## AlGaSb2 (space group No. 115)
PET-OMAD-S (machine-learned potential) results
coefficient of linear expansion at room temperature averaged over the three principal axes: 5.410 ppm/K
Grüneisen γ(300 K): 0.592
isobaric heat capacity at room temperature: 93.44 J/(mol K)
entropy at 298.15 K: 143.68 J/(mol K)

## Os2SiB2 (space group I4/mmm)
PBEsol, harmonic, at constant volume results
harmonic lattice specific heat at 298 K computed with the PBEsol functional: 94.0 J/(mol K)